Computed values

With PBEsol, we obtain for MgCdHgTe3 in #44 a unit cell volume of 407.9 Å³ and a number of atoms in the cell of 12.

Calculations on Ni2MnGa in Fm-3m with vdW-DF-cx yield a unit cell volume (Z = 4) of 188.3 Å³.

With r²SCAN, we obtain for Zr5NbPd4 in #123 a unit cell volume (Z = 1) of 189.3 Å³ and a volume per atom of 18.93 Å³.

Calculations on YGa2Si2 in P-3m1 with HSE06 yield a unit cell volume of 100.8 Å³, a number of atoms in the cell of 5 and a volume per atom of 20.15 Å³.